Simulation summary

Crystal & Symmetry & Case & Method & Volume strain ε_V [%] \\
\hline
Ge14PbSi & P3m1, trigonal & at a pressure of 2 GPa & r²SCAN & -2.748 \\
Al3AsP2 & I-4m2, tetragonal & at a pressure of 1 GPa & r²SCAN & -1.129 \\